First-principles data

At the r2SCAN+rVV10 level, Cs$_{2}$PbCl$_{6}$ (Fm$\bar{3}$m) (at a temperature of 300 K) shows a lattice thermal conductivity of 0.55 W/(m K), an isotopically pure lattice thermal conductivity of 0.56 W/(m K), a lattice thermal conductivity in 100 nm grains of 0.48 W/(m K), a lattice thermal diffusivity of 0.43 mm²/s, an isochoric heat capacity of 1.29 MJ/(m³ K) and a heat capacity weighted anharmonic linewidth percent of frequency of 5.7.
At the r²SCAN level, BeGeN$_{2}$ (I$\bar{4}$2d) (at a temperature of 300 K) shows a lattice thermal conductivity of 79 W/(m K), an isotopically pure lattice thermal conductivity of 95 W/(m K), a lattice thermal conductivity in 100 nm grains of 25 W/(m K), a lattice thermal diffusivity of 30 mm²/s, an isochoric heat capacity of 2.63 MJ/(m³ K) and a heat capacity weighted anharmonic linewidth percent of frequency of 0.23.
At the r2SCAN+rVV10 level, WOBr$_{4}$ (I4) (at a temperature of 300 K) shows a lattice thermal conductivity (a) of 0.80 W/(m K), a lattice thermal conductivity (b) of 0.80 W/(m K) and a lattice thermal conductivity (c) of 6.1 W/(m K).
At the r2SCAN+rVV10 level, GeSi2As3 (C2/m) (at 300 K) shows a lattice thermal conductivity (a) of 6.3 W/(m K), a lattice thermal conductivity (b) of 43 W/(m K) and a lattice thermal conductivity (c) of 8.4 W/(m K).
According to r²SCAN, cubic spinel Zn$_{2}$GeO$_{4}$ (at a temperature of 600 K) has a lattice thermal conductivity of 5.1 W/(m K), an isotopically pure lattice thermal conductivity of 5.2 W/(m K), a lattice thermal conductivity in 100 nm grains of 3.8 W/(m K), a lattice thermal diffusivity of 1.4 mm²/s, an isochoric heat capacity of 3.73 MJ/(m³ K) and a heat capacity weighted anharmonic linewidth percent of frequency of 5.6.
At the r²SCAN level, Na2MgSiO4 (Pna21) (at 300 K) shows a lattice thermal conductivity (b) of 1.5 W/(m K) and a lattice thermal conductivity (c) of 2.4 W/(m K).
At the r²SCAN level, α-PbO2-type SnO2 (Pbcn) (at 600 K) shows a lattice thermal conductivity of 12 W/(m K), an isotopically pure lattice thermal conductivity of 12 W/(m K), a lattice thermal conductivity in 100 nm grains of 8.1 W/(m K), a lattice thermal diffusivity of 3.8 mm²/s, an isochoric heat capacity of 3.20 MJ/(m³ K) and a heat capacity weighted anharmonic linewidth percent of frequency of 1.7.
At the r²SCAN level, BaCa$_{2}$Ti$_{2}$H$_{14}$ (I4/mmm) (at a temperature of 300 K) shows a lattice thermal conductivity (a) of 7.9 W/(m K), a lattice thermal conductivity (b) of 7.9 W/(m K) and a lattice thermal conductivity (c) of 8.0 W/(m K).
At the r2SCAN+U level, NiB4O7 (Cmcm) (at 600 K) shows a lattice thermal conductivity of 15 W/(m K), an isotopically pure lattice thermal conductivity of 15 W/(m K), a lattice thermal conductivity in 100 nm grains of 10 W/(m K), a lattice thermal diffusivity of 3.4 mm²/s, an isochoric heat capacity of 4.43 MJ/(m³ K) and a heat capacity weighted anharmonic linewidth percent of frequency of 1.4.
At the r2SCAN+U level, LiCrW$_{2}$O$_{8}$ (C2/c) (at a temperature of 300 K) shows a lattice thermal conductivity (a) of 4.6 W/(m K), a lattice thermal conductivity (b) of 3.8 W/(m K) and a lattice thermal conductivity (c) of 7.8 W/(m K).
According to r²SCAN, AgCuPS4 (I-4) (at 300 K) (remark: metallic, and in good metals electrons carry most of the heat; the lattice part leaves out scattering by electrons, so may be too high) has a lattice thermal conductivity (a) of 1.4 W/(m K), a lattice thermal conductivity (b) of 1.4 W/(m K) and a lattice thermal conductivity (c) of 1.2 W/(m K).
According to r²SCAN, SrAgO2 (C2/m) (at 300 K) has a lattice thermal conductivity (a) of 6.5 W/(m K), a lattice thermal conductivity (b) of 5.1 W/(m K) and a lattice thermal conductivity (c) of 5.0 W/(m K).
According to r²SCAN, Sr$_{2}$SnS$_{3}$F$_{2}$ (Pnma) (at a temperature of 600 K) has a lattice thermal conductivity (a) of 1.4 W/(m K), a lattice thermal conductivity (b) of 0.96 W/(m K) and a lattice thermal conductivity (c) of 1.0 W/(m K).
At the r²SCAN level, double perovskite LiSm$_{2}$OsO$_{6}$ (at a temperature of 600 K) shows a lattice thermal conductivity (a) of 1.9 W/(m K), a lattice thermal conductivity (b) of 1.9 W/(m K) and a lattice thermal conductivity (c) of 2.0 W/(m K).
According to r²SCAN, Sr$_{7}$Hf(BO$_{3}$)$_{6}$ (R$\bar{3}$) (at a temperature of 300 K) has a lattice thermal conductivity of 1.1 W/(m K), an isotopically pure lattice thermal conductivity of 1.1 W/(m K), a lattice thermal conductivity in 100 nm grains of 0.99 W/(m K), a lattice thermal diffusivity of 0.50 mm²/s, an isochoric heat capacity of 2.15 MJ/(m³ K) and a heat capacity weighted anharmonic linewidth percent of frequency of 5.2.
According to r2SCAN+rVV10, Cs$_{2}$MnTe$_{2}$ (Ibam) (at a temperature of 300 K) has a lattice thermal conductivity of 0.71 W/(m K), an isotopically pure lattice thermal conductivity of 0.71 W/(m K), a lattice thermal conductivity in 100 nm grains of 0.59 W/(m K), a lattice thermal diffusivity of 0.75 mm²/s, an isochoric heat capacity of 0.95 MJ/(m³ K) and a heat capacity weighted anharmonic linewidth percent of frequency of 3.1.
According to r2SCAN+U, CaV$_{2}$O$_{5}$ (Pmmn) (at a temperature of 600 K) has a lattice thermal conductivity of 3.4 W/(m K), an isotopically pure lattice thermal conductivity of 3.4 W/(m K), a lattice thermal conductivity in 100 nm grains of 3.0 W/(m K), a lattice thermal diffusivity of 1.1 mm²/s, an isochoric heat capacity of 3.02 MJ/(m³ K) and a heat capacity weighted anharmonic linewidth percent of frequency of 3.5.
At the r2SCAN+rVV10 level, Sr3As4 (Fdd2) (at 300 K) shows a lattice thermal conductivity (a) of 2.0 W/(m K), a lattice thermal conductivity (b) of 1.7 W/(m K) and a lattice thermal conductivity (c) of 1.9 W/(m K).
At the r2SCAN+rVV10 level, BeCdSn$_{2}$As$_{4}$ (I$\bar{4}$2m) (at a temperature of 300 K) shows a lattice thermal conductivity (a) of 15 W/(m K), a lattice thermal conductivity (b) of 15 W/(m K) and a lattice thermal conductivity (c) of 12 W/(m K).
According to r²SCAN, Ca$_{2}$Pd$_{3}$O$_{8}$ (C2/m) (at a temperature of 600 K) has a lattice thermal conductivity of 8.3 W/(m K), an isotopically pure lattice thermal conductivity of 8.4 W/(m K), a lattice thermal conductivity in 100 nm grains of 5.7 W/(m K), a lattice thermal diffusivity of 2.8 mm²/s, an isochoric heat capacity of 3.00 MJ/(m³ K) and a heat capacity weighted anharmonic linewidth percent of frequency of 1.5.
According to r2SCAN+U, the barium nickel oxide BaNiO₂ (Cmcm, orthorhombic) (300 K) has a lattice thermal conductivity of 5.7 W/(m K), an isotopically pure lattice thermal conductivity of 5.9 W/(m K), a lattice thermal conductivity in 100 nm grains of 5.0 W/(m K), a lattice thermal diffusivity of 2.6 mm²/s, an isochoric heat capacity of 2.15 MJ/(m³ K) and a heat capacity weighted anharmonic linewidth percent of frequency of 2.2.
According to r²SCAN, Li8SnO6 (R-3) (at 300 K) has a lattice thermal conductivity (a) of 5.1 W/(m K), a lattice thermal conductivity (b) of 5.1 W/(m K) and a lattice thermal conductivity (c) of 6.0 W/(m K).
According to r²SCAN, Li$_{4}$OsH$_{6}$ (R$\bar{3}$c) (at a temperature of 300 K) has a lattice thermal conductivity (a) of 3.7 W/(m K) and a lattice thermal conductivity (b) of 3.7 W/(m K).
At the r²SCAN level, RhAs$_{2}$ (P2$_{1}$/c) (at a temperature of 600 K) shows a lattice thermal conductivity (a) of 13 W/(m K), a lattice thermal conductivity (b) of 14 W/(m K) and a lattice thermal conductivity (c) of 14 W/(m K).
According to r²SCAN, Sc2CrTeO8 (Cmmm) (at 300 K) has a lattice thermal conductivity (a) of 19 W/(m K), a lattice thermal conductivity (b) of 13 W/(m K) and a lattice thermal conductivity (c) of 22 W/(m K).
According to r2SCAN+rVV10, Ge2Se3 (R-3m) (at 600 K) (remark: metallic, and in good metals electrons carry most of the heat; the lattice part leaves out scattering by electrons, so may be too high) has a lattice thermal conductivity of 1.5 W/(m K), an isotopically pure lattice thermal conductivity of 1.5 W/(m K), a lattice thermal conductivity in 100 nm grains of 1.3 W/(m K), a lattice thermal diffusivity of 0.79 mm²/s, an isochoric heat capacity of 1.85 MJ/(m³ K) and a heat capacity weighted anharmonic linewidth percent of frequency of 5.9.
At the r2SCAN+rVV10 level, CaGeSe2 (Pmn21) (at 300 K) shows a lattice thermal conductivity (a) of 2.1 W/(m K), a lattice thermal conductivity (b) of 0.83 W/(m K) and a lattice thermal conductivity (c) of 1.9 W/(m K).
At the r²SCAN level, Cu$_{8}$O$_{7}$ (Cm) (at a temperature of 300 K) shows a lattice thermal conductivity (a) of 7.7 W/(m K), a lattice thermal conductivity (b) of 12 W/(m K) and a lattice thermal conductivity (c) of 7.0 W/(m K).
According to r²SCAN, Hf$_{3}$ZrO$_{8}$ (P1) (at a temperature of 300 K) has a lattice thermal conductivity of 9.4 W/(m K), an isotopically pure lattice thermal conductivity of 9.4 W/(m K), a lattice thermal conductivity in 100 nm grains of 5.9 W/(m K), a lattice thermal diffusivity of 3.3 mm²/s, an isochoric heat capacity of 2.80 MJ/(m³ K) and a heat capacity weighted anharmonic linewidth percent of frequency of 1.8.
According to r²SCAN, Ca3YRhO6 (R-3c) (at 300 K) has a lattice thermal conductivity (a) of 2.6 W/(m K), a lattice thermal conductivity (b) of 2.6 W/(m K) and a lattice thermal conductivity (c) of 5.4 W/(m K).
According to r²SCAN, AgMgGaF$_{6}$ (P$\bar{3}$1c) (at a temperature of 300 K) has a lattice thermal conductivity (a) of 2.4 W/(m K), a lattice thermal conductivity (b) of 2.4 W/(m K) and a lattice thermal conductivity (c) of 1.1 W/(m K).
According to r²SCAN, Ba$_{2}$CaCuGa$_{2}$F$_{14}$ (C2/c) (at a temperature of 300 K) has a lattice thermal conductivity (a) of 1.1 W/(m K), a lattice thermal conductivity (b) of 1.4 W/(m K) and a lattice thermal conductivity (c) of 1.2 W/(m K).